## RbInMo2O8 (rubidium indium molybdenum oxide) (space group P-3m1)
LDA results
lowest optical phonon at the zone centre (negative if imaginary): -59.90 cm⁻¹

## AuV4C2As (space group P-6m2)
r²SCAN results
unscreened plasma energy of free electrons: 2.96 eV
least unscreened plasma energy over polarisations: 2.71 eV
lowest plasmon: 16.79 eV
sunlight absorbed by an opaque piece: 40 %
daylight through a 10 nm film: 19 %
width of hyperbolic range: 0.00 eV

## CsLiMoF6 (cesium lithium molybdenum fluoride) (space group C2)
r²SCAN+U results
net moment: 0.22 μB/atom

## C3H9AsN6O4 (space group P-1)
r²SCAN+rVV10 results
volume: 9.4 Å³/atom

## C9H9Br3 (space group P-1)
r²SCAN+rVV10 results
electron mass (at 13° from the normal to the ac plane): 0.40 m_e
electron mass (at 2° from c): 0.41 m_e
electron mass (at 2° from the normal to the bc plane): 8.5 m_e

## CuCrZrS4 (space group Cm)
r²SCAN results
isochoric specific heat at 298 K: 0.470 J/(g K)

## NiFr6Si2O8 (space group P-1)
r²SCAN+U results
energy above hull: 12 meV/atom
density: 6.77 g/cm³
formation energy with spin-orbit coupling: -2.149 eV/atom

## amorphous O-Al (40 at.% Al, balance O), aluminum-site hafnium, mean over sites
HSE06 results
remark: this method missed its lab check; a learned potential made the glass; only 1 of 6 sites gave a value
vertical level above valence band (charge +1 to 0): 5.78 eV
vertical level below conduction band (charge +1 to 0): -0.11 eV
vertical level above valence band (charge 0 to -1): 5.89 eV
vertical level below conduction band (charge 0 to -1): -0.58 eV

## In-Ga-Al compound InGa8Al2 (space group C2/m)
r²SCAN results
quadrupole coupling size (Al): 4.67 MHz
highest NQR line (Al): 1.28 MHz

## Sc-Ni compound Sc2Ni (space group Fd-3m), (111)-oriented surface, terminated by half a plane of Sc over Ni
r²SCAN results
mean surface energy: 1.47 J/m²
mean tensile surface stress averaged over directions: 1.5 N/m

## PbNb2O6 (lead niobium oxide) (space group P-3)
r²SCAN results
net moment: 0.00 μB/atom

## La7YSc8O24 (lanthanum yttrium scandium oxide) (space group Cm), (13-1)-oriented surface
r²SCAN results
surface energy: 1.39 J/m2

## Sc9InAl2 (space group P4/mmm)
r²SCAN results
volume: 22.3 Å³/atom

## MgPd7Si2 (magnesium palladium silicide) (space group I4/mmm)
r²SCAN results
states at the Fermi level: 0.24 per eV per atom

## La3InB (space group Pm-3m), (111) surface, ending in half a plane of B over La3In
r²SCAN results
work function: 3.32 eV

## MoRuGe (space group P-6m2)
r²SCAN results
shear modulus: 98.3 GPa
Young's modulus: 261 GPa
Poisson ratio: 0.33
density: 10.3 g/cm³
hydrostatic bulk modulus: 249 GPa
universal anisotropy index: 0.93

## Ti-Nb-Ga compound TiNb2Ga4 (space group I4/mmm)
r²SCAN results
elastic constant (C11): 224 GPa
elastic constant (C12): 113 GPa
elastic constant (C13): 84.1 GPa
elastic constant (C33): 239 GPa
elastic constant (C44): 72.5 GPa
elastic constant (C66): 138 GPa

## SrCu2GaSn (space group Imm2)
PBEsol results
volume: 19.9 Å³/atom

## YHfCoAs2 (yttrium hafnium cobalt arsenide) (space group P63mc)
r²SCAN results
density: 8.45 g/cm³
energy above competing phases: 41 meV/atom
cohesive energy: 5.37 eV/atom

## euclase (BeAlSiO5H)
r²SCAN results
electron Frohlich coupling: 1.67
electron polaron binding: 185 meV
electron polaron mass: 0.66 m_e
hole Frohlich coupling: 5.65
mean longitudinal polar phonon: 108 meV

## LiTlGa2Cl8 (lithium thallium gallium chloride) (space group R-3)
r²SCAN+rVV10 results
energy above hull: 0.0 meV/atom
cohesive energy: 3.25 eV/atom
density: 3.59 g/cm³
formation energy with spin-orbit coupling: -1.524 eV/atom

## Mg2Ga2Se4S (space group P-3m1), at 300 K
r²SCAN+rVV10 results
frequency below which heat is carried in 100 nm grains (50%): 68 cm-1
frequency below which heat is carried in 100 nm grains (90%): 118 cm-1

## PdRh2Se4 (palladium rhodium selenide) (space group C2/m)
r²SCAN results
absorption of a small sphere in water (400 to 700 nm): 19 μm²/μm³
absorption of a small sphere in water (700 to 1350 nm): 6.0 μm²/μm³

## CuAu2VTe4 (space group P-42m)
r²SCAN+rVV10 results
calculated least direct gap: 0.73 eV

## Ba5As2PO (space group Cmc21)
r²SCAN+rVV10 shifted to the HSE06 gap results
refractive index at long wavelengths: 3.06
electronic permittivity: 9.36
refractive index at 589 nm: 3.05
birefringence at long wavelengths: 0.729
birefringence at 589 nm: 0.443
onset of direct absorption at 1 per μm: 0.85 eV

## BaSc2S4 (barium scandium sulfide) (space group Pnma)
r²SCAN with spin–orbit coupling results
undoped conductivity over relaxation time (a, 900 K): 0.00015 ×10¹⁸ per Ω m s
undoped conductivity over relaxation time (b, 900 K): 0.00032 ×10¹⁸ per Ω m s
undoped conductivity over relaxation time (c, 900 K): 0.00014 ×10¹⁸ per Ω m s

## CuAuIn2Te4 (copper gold indium telluride) (space group I-42m)
r²SCAN+rVV10 results
shear modulus: 18.3 GPa
Young's modulus: 49.2 GPa
Poisson ratio: 0.34
density: 6.65 g/cm³
hydrostatic bulk modulus: 52.1 GPa
universal anisotropy index: 0.95

## Mo-Cr-Ir compound MoCrIr6 (space group P4/mmm)
r²SCAN results
quadrupole coupling size (Cr): 0.982 MHz
highest NQR line (Cr): 0.491 MHz

## Fe3C (space group R-3c)
r²SCAN results
energy of formation: 0.16 eV/atom
expt.: Fe3C (Pnma): formation enthalpy 0.064767 eV/atom (298 K)

## ZrAl2B28 (space group P1)
r²SCAN results
hole mass (at 20° from b): 0.55 m_e
hole mass (at 11° from [101]): 2.1 m_e
hole mass (at 24° from the normal to the bc plane): 4.5 m_e

## Y-Mg-Cu compound Y2MgCu (space group P4/mmm)
r²SCAN results
bulk modulus: 53 GPa

## CuYCaSeS2 (space group Cmcm)
r²SCAN with spin–orbit coupling results
undoped Seebeck coefficient (a, 900 K): -316 μV/K
undoped Seebeck coefficient (b, 900 K): -694 μV/K
undoped Seebeck coefficient (c, 900 K): 93 μV/K